Calculated properties

cubic GaCo$_4$Y (F-43m, No. 216)
functional: HSE
remark: without LO-TO splitting
highest zone-center phonon: 307 cm-1

monoclinic BaP$_4$ (P2$_1$/c, No. 14)
functional: GGA-PBEsol
remark: without LO-TO splitting
highest zone-center phonon: 464 cm-1